Simulation summary

1. CuClF2 (No. 2): r²SCAN+rVV10 heat of formation -1.4 eV per atom
2. KAgPuSe3 (No. 63): r²SCAN+rVV10 shifted to the HSE06 gap computed absorption threshold measured from the band-gap energy 0.32 eV, lowest photon energy with direct absorption coefficient α_dir ≥ 10 μm⁻¹ 1.47 eV, α_dir(589 nm) 24 per μm, ideal solar cell efficiency for a 0.5 μm thick absorber with direct absorption only 22.4 %
3. Co4NiVS8 (No. 160): OFR2 electronic density of states near the Fermi level (within about 0.4 eV) 0.360 states/eV per atom, degree of spin polarisation around EF -8.94 %, largest local magnetic moment (spin contribution) 1.898 μB
4. CaSr3S4 (No. 123): DFT-LDA minimum optical phonon frequency ω_min at the Γ point (imaginary modes negative) 63.41 cm^-1
5. Cs2AgCmI6 (No. 225): r²SCAN+rVV10 absolute local spin moment on curium including SOC 6.64 μB
6. Nb2VW (No. 123): HSE12s atomic volume 16 Å3/atom
7. Ag2IrF8 (No. 12): r²SCAN+rVV10 number of electrons in occupied 4d states per Ag atom 9.5, mean energy of the filled silver 4d states measured from the Fermi level -2.12 eV, number of electrons in occupied 5d states per Ir atom 6.1, mean energy of the filled iridium 5d states measured from the Fermi level -4.64 eV, number of electrons in occupied 2p states per F atom 5.5, mean energy of the filled fluorine 2p states measured from the Fermi level -4.50 eV
8. Ba2BiAlO6 (No. 225), (110) surface: r²SCAN+rVV10 surface energy 1.3 J/m²
9. a-Al0.6Zr0.4Ox: r²SCAN+rVV10 (remark: a learned potential made the glass; this method failed its lab check; its conductivities tend to be low) 100 K thermal conductivity by the Allen-Feldman (AF) method 0.476 W/(m K), 150 K thermal conductivity by the Allen-Feldman (AF) method 0.721 W/(m K), 200 K thermal conductivity by the Allen-Feldman (AF) method 0.908 W/(m K), 250 K thermal conductivity by the Allen-Feldman (AF) method 1.05 W/(m K), 400 K thermal conductivity by the Allen-Feldman (AF) method 1.28 W/(m K), 500 K thermal conductivity by the Allen-Feldman (AF) method 1.35 W/(m K)
10. Ba5Sr6Ca (No. 71): r2SCAN meta-GGA atomic volume 60 Å3/atom
11. WV2S4Se2 (P3m1): DFT-LDA electronic density of states near the Fermi level (within about 0.2 eV) 0.517 states/eV per atom, degree of spin polarisation around EF -32.89 %, largest local magnetic moment (spin contribution) 0.713 μB
12. Al4GeS7 (No. 31): r2SCAN meta-GGA largest ωLO among the polar modes 553 cm^-1